{"compound": "PbInFeF₆", "space_group": "P3m1, No. 156", "method": "DFT-PBEsol", "volume of the conventional unit cell (Z = 1) [Å³]": 133.3}
{"compound": "ThFe2AlC", "space_group": "Cmcm", "method": "DFT-r2SCAN", "volume of the unit cell [Å³]": 311.4, "number of atoms in the cell": 20}
{"compound": "NiPbO3", "space_group": "R3c", "method": "PET-OMat-S (machine-learned potential)", "remark": "doubtful: it relaxed to a cell whose proportions differ from the given one's by over 8%", "volume of the conventional unit cell (hexagonal axes, 30 atoms) [Å³]": 370.2, "volume per atom [Å³]": 12.34}
{"compound": "Ni₇Sn", "space_group": "P-6m2, No. 187", "method": "SevenNet-0 (machine-learned potential)", "unit cell volume (Z = 1) [Å³]": 94.42, "volume per atom [Å³]": 11.80}
{"compound": "LuSbO₄", "space_group": "C2/c, No. 15", "method": "revPBE0+SOC", "unit-cell volume (24 atoms) [Å³]": 292.2}
{"compound": "K₃BaVS₅", "space_group": "P6₃mc, No. 186", "method": "r²SCAN+rVV10", "unit cell volume [Å³]": 599.6, "number of atoms in the cell": 20}
{"compound": "NiSnSb", "space_group": "Pmn2₁, No. 31", "method": "r²SCAN+rVV10", "conventional cell volume (Z = 2) [Å³]": 122.9}
{"compound": "CaHfN₂", "space_group": "I4₁/amd, No. 141", "method": "PET-OMat-S (machine-learned potential)", "cell volume V [Å³]": 208.5, "number of formula units Z": 4, "volume per atom [Å³]": 13.03}
{"compound": "SrIn2Bi", "space_group": "Pmmn", "method": "DFT-PBEsol", "unit cell volume (8 atoms) [Å³]": 244.7, "volume per atom [Å³]": 30.59}
{"compound": "VCO4", "space_group": "Cmm2", "method": "r²SCAN+D4", "unit cell volume [Å³]": 321.8, "number of atoms in the cell": 24}
{"compound": "Zr3TiS8", "space_group": "R-3m", "method": "r²SCAN+D3(BJ)", "cell volume (hexagonal axes) [Å³]": 806.6, "number of formula units Z": 3}
{"compound": "CuPdN₂", "space_group": "I-42d, No. 122", "method": "DFT-PBEsol", "conventional cell volume (Z = 4) [Å³]": 184.9}
{"compound": "YPt2", "space_group": "Fd-3m", "method": "DFT-PBE", "volume of the unit cell (Z = 8) [Å³]": 454.6, "volume per atom [Å³]": 18.94}
{"compound": "BaPtAl2", "space_group": "Cmcm", "method": "DFT-PBEsol", "unit-cell volume (Z = 4) [Å³]": 378.6}
{"compound": "W-phase MgYZn₂", "method": "HISS", "unit cell volume [Å³]": 319.0, "number of formula units Z": 4}
{"compound": "Sn₂GeC₅", "space_group": "P3m1, No. 156", "method": "DFT-HSE06", "conventional cell volume (Z = 1) [Å³]": 99.67}